First-principles data

[r²SCAN] MgZr5Ru6 intermetallic in No. 164, (10-12) slab: workfunction = 3.8 eV
[r²SCAN] molybdenum aluminum silicide (Mo6AlSi) in No. 200: Mo-4d N(EF) per eV per Mo atom = 0.55, Al-3p N(EF) per eV per Al atom = 0.14, Si-3p N(EF) per eV per Si atom = 0.13
[r²SCAN] BaZrGeO5 in C2/c, (130) surface, ending in 2 O over O: surface energy γ = 1.1 J/m2
[PBEsol] Co3PtNi3 intermetallic in No. 176: lowest optical-branch frequency at the BZ center (negative for an imaginary mode) = 104.3 cm^-1
[r²SCAN with HSE06 band edges] indium sulfide (In2S3) in No. 167, S-on-In antisite defect (S_In), in the growth that favours it most (remark: further charges may be stable): defect formation energy at the valence band maximum (q = +1) = 1.01 eV, defect formation energy at the valence band maximum (q = 0) = 2.29 eV, defect formation energy at the valence band maximum (q = -1) = 3.57 eV
[r²SCAN+rVV10] C20H24BrNO3 in No. 1: ΔEf = -0.2 eV/atom
[r²SCAN] SrCu9Al4 intermetallic in No. 140: density of states at the Fermi level = 0.41 per eV per atom
[HSE06] barium rhodium rhenium oxide (Ba4RhRe2O12) in No. 160: largest unsigned sphere-projected magnetic moment among rhenium sites = 0.37 μ_B